DFT results

Task: estimate the DFT-r2SCAN result for Rb<sub>2</sub>TiTeO<sub>6</sub> (space group R3, #146).
Answer: avg. on-site spring constant k of Rb 61 N/m, avg. on-site spring constant k of Ti 352 N/m, avg. on-site spring constant k of Te 688 N/m and avg. on-site spring constant k of O 214 N/m

Q: What does DFT-r2SCAN give for Y<sub>6</sub>SiSe<sub>5</sub> (space group C2/m, #12)?
A: The imaginary part of the interband dielectric function at 3 eV is 4.5 and the imaginary part of the interband dielectric function at 5 eV is 6.8.

Q: What does DFT-r2SCAN give for Mn3CoSi4 (space group R3)?
A: The G is 106 GPa, the tensile modulus is 268 GPa, the lateral contraction ratio ν is 0.26, the theoretical density is 6.07 g/cm3, the bulk modulus (K) is 187 GPa and the universal anisotropy index A^U is 0.06.

Q: What does r2SCAN with HSE06 band edges give for F substituting for O in IrV<sub>3</sub>O<sub>9</sub> (space group C2/c, #15) (Wyckoff position 8f (0.1, 0.39, 0.91), at the chemical potential limit most favorable to the defect) (remark: further charges may be stable)?
A: The formation energy (E<sub>F</sub> = E<sub>g</sub>/2) is 1.00 eV.

Task: estimate the DFT-r2SCAN result for Sc<sub>3</sub>Zr<sub>3</sub>RuBi<sub>2</sub> (space group P-62m, #189).
Answer: magnetization 0.098 T and electron spin polarisation at ε<sub>F</sub> -5 %

Task: estimate the DFT-r2SCAN result for Mn(IO3)2 (space group P21).
Answer: B/G 1.61, longitudinal wave velocity 3.44 km/s, transverse sound velocity 2.00 km/s, mean sound speed 2.22 km/s, Debye temperature 266 K and κ<sub>L</sub>,min 0.67 W/m-K

Q: What does DFT-r2SCAN give for CsRu(AsO<sub>4</sub>)<sub>2</sub> (space group P-3, #147)?
A: The calculated lowest direct bandgap is 1.13 eV.

Q: What does r2SCAN+rVV10 give for Tl<sub>6</sub>HgBr<sub>8</sub> (space group R-3, #148)?
A: The electron effective mass for density of states calculations is 0.72 m_e, the CB effective density of states at room temperature is 1.5e+19 cm⁻³, the energy difference between the first and second conduction bands is 1.53 eV, the hole mass is 1.4 m_e, the density of states effective mass of holes is 4.4 m_e and the hole effective density of states (Nv) at room temperature is 2.3e+20 cm⁻³.

Q: What does r2SCAN+rVV10 on a learned potential's paths give for vacancy-mediated Ag self-diffusion in BaTbAgTe<sub>3</sub> (space group Cmcm, #63) (ion charge: 1, path: the easiest)?
A: The migration energy is 1.35 eV.

Task: estimate the evGW0@r2SCAN result for ordered PbS<sub>0.4</sub>Se<sub>0.4</sub>Te<sub>0.2</sub> (space group C2/m, #12) (-2.25% [010] uniaxial strain).
Answer: calculated smallest valence-to-conduction band gap at the same k-point 0.670 eV

Q: What does r2SCAN with HSE06 band edges give for Ge on the Mg site in Mg<sub>2</sub>GeS<sub>4</sub> (space group Pnma, #62) (Wyck. 4a, frac. coords. 0 0 0, most defect-favoring growth limit) (remark: further charges may be stable)?
A: The formation energy (E<sub>F</sub> = E<sub>g</sub>/2) is 0.61 eV.

Q: What does DFT-r2SCAN give for a random alloy of Ba0.25Ca0.75Al4 (space group I4/mmm)?
A: The mean nearest-neighbour Ba–Al distance is 3.51 Å and the mean nearest-neighbour Ca–Al distance is 3.45 Å.

Q: What does r2SCAN with HSE06 band edges give for N substituting for O in Li<sub>4</sub>Ca(BO<sub>3</sub>)<sub>2</sub> (space group Pnnm, #58) (4g (0.25, 0.86, 0))?
A: The zero-phonon line (ZPL) for electron capture at q = 0 is 3.46 eV, the reorganisation energy λ for electron capture by a centre of charge 0 is 1.33 eV, the avg. phonon energy (e⁻ capture at q = 0) is 94 meV, the lower-bound estimate of the Huang–Rhys parameter S for electron trapping in charge state 0 is 14.2, the classical activation energy for non-radiative electron capture by a centre of charge 0 is 0.85 eV and the luminescence peak if a centre of charge 0 captures an electron radiatively is 2.13 eV.

Task: estimate the r2SCAN+rVV10 result for C<sub>8</sub>H<sub>7</sub>CuIN<sub>3</sub> (space group P-1, #2).
Answer: number of electrons in occupied 1s states per H atom 0.6, band center ε_1s − E<sub>VBM</sub> of occupied H states -7.61 eV, number of electrons in occupied 5p states per I atom 5.6 and band center ε_5p − E<sub>VBM</sub> of occupied I states -2.30 eV

Q: What does DFT-r2SCAN give for LaAu<sub>2</sub>Ge (space group P6<sub>3</sub>/mmc, #194)?
A: The mean La Bader volume is 21.2 Å^3, the mean Au Bader volume is 24.1 Å^3 and the mean Ge Bader volume is 21.1 Å^3.

Q: What does DFT-r2SCAN give for Be<sub>2</sub>AlPN<sub>4</sub> (space group I-42m, #121)?
A: The cell volume per atom is 8 Å³/atom.

Task: estimate the DFT-r2SCAN result for the (10-1) surface of Rb<sub>2</sub>Cu<sub>2</sub>ThS<sub>4</sub> (space group C2/m, #12).
Answer: surface energy σ 0.4 J/m2

Task: estimate the DFT-r2SCAN result for half-Heusler URhSb.
Answer: theoretical density 10.8 g/cm3

Q: What does DFT-r2SCAN give for post-titanite CaGe<sub>2</sub>O<sub>5</sub>?
A: The m<sub>e</sub>* is 0.34 m_e.

Task: estimate the GW (G₀W₀@PBE) result for PbTi<sub>2</sub>O<sub>5</sub> (space group Pmmn, #59) (at a pressure of 4.5 GPa).
Answer: calculated smallest valence-to-conduction band gap at the same k-point 3.889 eV

Q: What does DFT-PBEsol give for Hf5Al2C3 (space group R-3m)?
A: The G is 120 GPa and the tensile modulus is 286 GPa.

Q: What does MACE-MPA-0 (machine-learned potential) give for Cd3Au3Ag2 (space group C2/m)?
A: The isotropic shear modulus μ (Hill approximation) is 18.73 GPa, the isotropic Young's modulus in the Voigt–Reuss–Hill (VRH) scheme is 52.36 GPa, the maximum zone-centre vibrational frequency of the computational cell is 145.5 cm^-1, the mixing energy relative to Au<sub>3</sub>Ag and Cd<sub>3</sub>Ag in the Cmmm structure is -101.4 meV atom⁻¹, the Poisson's ratio from the Hill-averaged bulk and shear moduli is 0.398 and the polycrystalline longitudinal sound velocity is 2.970 km/s.

Q: What does r2SCAN with spin–orbit coupling give for holes in anti-K2NiF4-type Ba<sub>4</sub>Bi<sub>2</sub>O (remark: The undoped crystal's own electrons and holes change the coefficient by 10 μV/K or more up to 10¹⁸ per cm³ at 600 K and up to 10¹⁹ at 900 K, and the second set's often at heavier doping and lower temperature too. Those values hang on the gap, and on giving electrons and holes the same relaxation time. r2SCAN usually makes a gap too narrow. HSE06 gives these bands a gap of 0.48 eV)?
A: The thermoelectric power (TEP) at room temperature with doping of 1e+18 per cubic centimetre is 347 μV K⁻¹, the thermoelectric power (TEP) at room temperature with doping of 1e+19 per cubic centimetre is 168 μV K⁻¹, the thermoelectric power (TEP) at room temperature with doping of 1e+20 per cubic centimetre is 45 μV K⁻¹ and the thermoelectric power (TEP) at room temperature with doping of 1e+21 per cubic centimetre is 21 μV K⁻¹.

Task: estimate the DFT-r2SCAN result for ZrTiMo (space group Imma, #74).
Answer: plasma energy ħω_p 3.67 eV, v<sub>F</sub>,rms 2.91 ×10⁵ m/s, bulk resistivity × electron mean free path 11.3 ×10⁻¹⁶ Ω m², min. plasma freq. 3.06 eV, largest principal value of ω<sub>p</sub> 4.48 eV and ρ<sub>0λ</sub> along the best axis 7.88 ×10⁻¹⁶ Ω m²

Q: What does DFT-r2SCAN give for Ga<sub>2</sub>BAs<sub>3</sub> (space group Imm2, #44) (remark: without LO-TO splitting)?
A: The highest optical phonon frequency at Γ is 605 cm^-1.

Q: What does DFT-r2SCAN give for ordered Ga<sub>0.5</sub>Al<sub>0.5</sub>As<sub>0.5</sub>Sb<sub>0.5</sub> (space group P3m1, #156) ((0001) biaxial strain, ε<sub>∥</sub> = -3.6%, ε<sub>⊥</sub> = 0)?
A: The average nearest-neighbour interatomic distance is 2.460 Å, the smallest first-neighbour distance of antimony is 2.539 Å and the largest Sb–ligand distance in the first coordination shell is 2.642 Å.

Task: estimate the DFT-r2SCAN result for SrNi2Si (space group R-3m).
Answer: cell volume per atom 18 Å³/atom

Task: estimate the TM result for Os4Pt5 (space group I4/mmm).
Answer: cell volume per atom 15 Å³/atom

Task: estimate the DFT-r2SCAN result for Hf2Ru3Al (space group P4/mmm).
Answer: CIE 1976 lightness 74, color coordinate a* -2, CIELAB b* (+ yellow, − blue) -2 and chroma (C*<sub>ab</sub>) 3

Task: estimate the r2SCAN+D3(BJ)-ATM result for TaPtSe<sub>3</sub>Te (space group Cm, #8).
Answer: calculated band gap E<sub>g</sub> 0.0 eV

Q: What does DFT-r2SCAN give for Cs<sub>2</sub>KTlPb<sub>2</sub>(CO<sub>3</sub>)<sub>2</sub>AtF<sub>3</sub> (space group P-6m2, #187)?
A: The net magnetization is 0.0 μB per atom.

Task: estimate the r2SCAN+rVV10 result for amorphous Hf68Si32 oxide (remark: a learned potential made the glass; this method failed its lab check; its conductivities tend to be low).
Answer: κ<sub>AF</sub> at 600 K 0.818 W/m-K